H₂SeCl (space group P1) | r²SCAN0 | calculated smallest direct gap: 4.704 eV
C₂N₂O (space group Cmce) | optB86b-vdW | calculated smallest direct gap: 4.938 eV